{"compound": "chalcopyrite CdSiAs2", "method": "B3LYP+SOC", "unit cell volume [Å³]": 401.3, "number of formula units Z": 4, "volume per atom [Å³]": 25.08}
{"compound": "monoclinic Cu2SiSe3", "space_group": "#5", "method": "r2SCAN+rVV10", "unit cell volume [Å³]": 490.1, "number of formula units Z": 4}
{"compound": "orthorhombic ZnSnPAs", "space_group": "#25", "method": "DFT-r2SCAN", "unit cell volume [Å³]": 95.44, "number of formula units Z": 1}
{"compound": "AgMo(PO4)F2", "space_group": "P21/m", "method": "r2SCAN+rVV10", "unit cell volume (18 atoms) [Å³]": 231.5}
{"compound": "cubic AuHgH3", "space_group": "#221", "method": "DFT-r2SCAN", "unit cell volume [Å³]": 58.19, "number of formula units Z": 1}
{"compound": "ZnSc2O4", "space_group": "R3m", "method": "DFT-PBEsol", "unit cell volume (hexagonal axes, Z = 6) [Å³]": 495.0, "volume per atom [Å³]": 11.79}
{"compound": "monoclinic ordered W0.75Mo0.25Si2", "space_group": "#12", "method": "PET-OMat-S (machine-learned potential)", "unit cell volume [Å³]": 327.6, "number of atoms in the cell": 24}
{"compound": "weissbergite (TlSbS2)", "space_group": "#2", "method": "revPBE", "unit cell volume (16 atoms) [Å³]": 651.7}
{"compound": "cubic V6Ni16Si7", "space_group": "#225", "method": "r2SCAN+rVV10", "unit cell volume [Å³]": 1319, "number of formula units Z": 4}
{"compound": "monoclinic CaTi2S4", "space_group": "#10", "method": "PET-OMat-S (machine-learned potential)", "unit cell volume [Å³]": 141.2, "number of formula units Z": 1}
{"compound": "orthorhombic K5Pb3As3", "space_group": "#62", "method": "r2SCAN+rVV10", "unit cell volume (Z = 4) [Å³]": 1533}
{"compound": "hexagonal Li2Ir", "space_group": "#191", "method": "DFT-r2SCAN", "unit cell volume (Z = 1) [Å³]": 39.54, "volume per atom [Å³]": 13.18}